We ran r2SCAN on ThRhIn in #62 and found that its magnetic moment is 0.00 μB per formula unit.
When Ti2MoWCo6Pt6 in I-42m is calculated with PBEsol (remark: another spin order may be lower), the magnetic moment is 5.72 μB per formula unit.
When Rb2Mg(CO3)2 in R-3m is calculated with r2SCAN, the magnetic moment is 0.00 μB per formula unit.
We ran r2SCAN on thallium(I) oxide (Tl2O) in #166 and found that its magnetic moment is 0.00 μB per formula unit.
We ran PBEsol on NaCl-type cerium nitride and found that its magnetic moment is 0.00 μB per formula unit.
When Cu2TiTe3 in #59 is calculated with r2SCANh, the magnetic moment is 0.00 μB per formula unit.
We ran r2SCAN+U on CoMnFe4O8 in #12 and found that its magnetic moment is 8.00 μB per formula unit.
When sodium niobate (NaNbO3) in #36 is calculated with r2SCANh, the magnetic moment is 0.00 μB per formula unit.
We ran OFR2 on Ce2CN2O2 in #164 (remark: other calculations of this phase find no net moment) and found that its magnetic moment is 2.00 μB per formula unit.
We ran AM05 on Mn2C in #140 (remark: another spin order may be lower) and found that its magnetic moment is 0.89 μB per formula unit.
When MnP-type molybdenum monoarsenide is calculated with r2SCAN+rVV10, the magnetic moment is 0.00 μB per formula unit.
When LaMgIrSn2 in P4/nmm is calculated with r2SCAN, the magnetic moment is 0.00 μB per formula unit.
When CeNiPuO6 in P-31c is calculated with r2SCAN+U, the magnetic moment is 4.00 μB per formula unit.
When Li2Ag3H in #164 is calculated with optB86b-vdW, the magnetic moment is 0.00 μB per formula unit.
When Ta2S in #129 is calculated with vdW-DF3-opt2, the magnetic moment is 0.00 μB per formula unit.
When Sr3Fe2O4Cl2 in #139 is calculated with LDA (remark: other calculations of this phase find no net moment), the magnetic moment is 6.66 μB per formula unit.